Simulation summary

* Rb3TiBr6 in P21/c: r2SCAN+U+rVV10 magnetic moment 0.1 μB per atom
* AlNi8 in I4/mmm, on the lattice of Cr8Al: DFT (r2SCAN) magnetic moment 0.4 μB per atom
* CuBaLiF6 in P312: DFT (r2SCAN) magnetic moment 0.0 μB per atom
* Na3CrAsO7C in P21/m: r2SCAN+U magnetic moment 0.0 μB per atom
* NiPtCoCu3 in P4mm: WC magnetic moment 0.4 μB per atom
* Ir7Ni6 in R-3m: DFT (r2SCAN) magnetic moment 0.0 μB per atom
* spinel MgY2Te4: r2SCAN+rVV10 magnetic moment 0.0 μB per atom
* OsCuO3 in R-3c: hybrid DFT (HSE06) magnetic moment 0.0 μB per atom
* NbTe5 in Cmcm: r2SCAN+rVV10 magnetic moment 0.0 μB per atom
* Fe8V4Y in I4/mmm: DFT (r2SCAN) magnetic moment 0.9 μB per atom
* CuNa2P2O7 in C2/c: DFT (r2SCAN) magnetic moment 0.0 μB per atom
* Co4FeZr in F-43m, -3.6% biaxial strain in the (001) plane, other dimensions held: DFT (LDA) magnetic moment 1.1 μB per atom